{"formula": "monoclinic At4GeLi2", "sg": "C2/m", "xc": "r²SCAN+rVV10", "electron mass (along b) [m_e]": 0.13, "electron mass (at 6° from a) [m_e]": 0.28, "electron mass (at 6° from the normal to the ab plane) [m_e]": 0.62}
{"formula": "hexagonal Mg(0001)/cubic Ca(111) junction", "xc": "r²SCAN+rVV10", "work of separation [J/m²]": 1.21, "shortest distance across [Å]": 3.17, "contact potential [eV]": 0.731}
{"formula": "amorphous Ge0.15Se0.85", "xc": "r²SCAN+rVV10", "remark": "a learned potential made the glass; its conductivities tend to be high", "Cahill-Pohl minimum thermal conductivity at 300 K [W/(m K)]": 0.24, "Cahill-Pohl minimum thermal conductivity at high temperature [W/(m K)]": 0.25, "longitudinal speed of sound [km/s]": 2.06, "transverse speed of sound [km/s]": 1.13}
{"formula": "tetragonal barium hafnium titanium oxide (Ba4Hf3TiO12)", "sg": "P4/mmm", "case": "(100) face", "xc": "r2SCAN", "surface energy [J/m2]": 1.18}
{"formula": "hexagonal titanium manganese silicide (Ti2Mn3Si)", "sg": "P63/mmc", "xc": "r2SCAN", "density [g/cm³]": 5.92, "cohesive energy [eV/atom]": 4.33, "states at Fermi level [per eV per atom]": 0.60}
{"formula": "tetragonal zinc manganese tin oxide (ZnMnSnO4)", "sg": "P4122", "xc": "r²SCAN+U", "distance to the next valence band of its spin [eV]": 0.00}
{"formula": "cubic cesium silver chromium iodide (Cs2AgCrI6)", "sg": "Fm-3m", "xc": "r²SCAN+U+rVV10", "distance to the next valence band of its spin [eV]": 0.00}
{"formula": "TiRhPdCu", "sg": "F-43m", "xc": "r2SCAN", "absorption of a small sphere in water (400 to 700 nm) [μm²/μm³]": 9.0, "absorption of a small sphere in water (700 to 1350 nm) [μm²/μm³]": 4.1}
{"formula": "monoclinic scandium gallium nitride (ScGa3N4)", "sg": "Cm", "xc": "HSE06", "calculated band gap [eV]": 3.39}
{"formula": "monoclinic cobalt palladium telluride (CoPd2Te4)", "sg": "C2/m", "xc": "r2SCAN", "states at Fermi level with spin-orbit coupling [per eV per atom]": 0.57}
{"formula": "cubic platinum dioxide", "sg": "Pa-3", "experiment": "PtO2 (phase not stated): formation enthalpy = -134 kJ/mol (298 K)", "xc": "r2SCAN", "formation energy [eV/atom]": -0.57}
{"formula": "WCl4", "sg": "C2/m", "experiment": "formation enthalpy = -443.5 kJ/mol", "xc": "r²SCAN0", "formation energy [eV/atom]": -1.01}
{"formula": "monoclinic gallium aluminum bismuth antimonide (GaAlBiSb)", "sg": "Cc", "xc": "PET-OMat-S (machine-learned potential)", "remark": "without LO-TO splitting", "highest zone-center phonon [cm-1]": 295}
{"formula": "β-platinum(II) iodide", "sg": "P21/c", "xc": "r²SCAN+rVV10", "bulk modulus [GPa]": 18}
{"formula": "rhombohedral Al4As3Sb", "sg": "R3m", "xc": "LDA", "calculated band gap [eV]": 0.74}
{"formula": "cubic rubidium actinium palladium oxide (RbAcPd6O8)", "sg": "Pm-3", "xc": "r2SCAN", "electrons per atom (filled shells, Rb 4p)": 5.9, "band centre from the Fermi level (filled shells, Rb 4p) [eV]": -8.93, "electrons per atom (filled shells, Ac 6d)": 1.2, "band centre from the Fermi level (filled shells, Ac 6d) [eV]": -4.34, "electrons per atom (filled shells, Ac 5f)": 0.6, "band centre from the Fermi level (filled shells, Ac 5f) [eV]": -3.61}
{"formula": "monoclinic Cu2HgS3SnTe", "sg": "Cm", "case": "mobile holes (h⁺)", "xc": "r²SCAN + spin-orbit coupling", "remark": "The undoped crystal's own electrons and holes change the coefficient by 10 μV/K or more up to 10¹⁹ per cm³ at 300 K, up to 10²⁰ at 600 K and up to 10²⁰ at 900 K, and the second set's often at heavier doping and lower temperature too. Those values, of which some even have their sign reversed, hang on the gap, and on giving electrons and holes the same relaxation time. r2SCAN usually makes a gap too narrow. HSE06 gives these bands a gap of 0.51 eV", "highest power factor over relaxation time (300 K) [×10¹⁰ W/(m K² s)]": 14, "highest power factor over relaxation time (600 K) [×10¹⁰ W/(m K² s)]": 39, "highest power factor over relaxation time (900 K) [×10¹⁰ W/(m K² s)]": 59}
{"formula": "LaZnSbO", "sg": "P4/nmm", "xc": "r2SCAN", "energy above hull [meV/atom]": 0.0, "cohesive energy [eV/atom]": 4.64, "density [g/cm³]": 6.62, "formation energy with spin-orbit coupling [eV/atom]": -1.945}
{"formula": "ilmenite-type ZnSnO3", "sg": "R-3", "case": "Zn vacancy, in the growth that favours it most", "xc": "r²SCAN with HSE06 band edges", "formation energy with Fermi level in mid gap [eV]": 4.06}
{"formula": "PdPtSn2S8", "sg": "P-1", "case": "+2.4% biaxial strain in the (100) plane", "xc": "HSE06+D3(BJ)", "lowest optical phonon at the zone centre (negative if imaginary) [cm⁻¹]": 76.94}
{"formula": "monoclinic sodium copper gold carbide (Na3Cu2AuC6)", "sg": "C2/m", "xc": "PBEsol", "bulk modulus [GPa]": 47}
{"formula": "LaAgN", "sg": "P4/nmm", "xc": "optPBE-vdW", "remark": "without LO-TO splitting", "highest zone-center phonon [cm-1]": 407}
{"formula": "Ca2Pd6Sb", "sg": "C2/m", "case": "Li substituting for Pd (10-fold site), 1 in 24", "xc": "MACE-MPA-0 (machine-learned potential)", "substitution energy [eV]": -0.17}
{"formula": "Na6Ge2Se7", "sg": "C2/c", "xc": "r²SCAN+rVV10", "electrons per atom (filled shells, Ge 4s)": 1.3, "band centre from the valence band top (filled shells, Ge 4s) [eV]": -9.10, "electrons per atom (filled shells, Ge 4p)": 2.3, "electrons per atom (filled shells, Se 4p)": 4.8, "band centre from the valence band top (filled shells, Se 4p) [eV]": -1.45}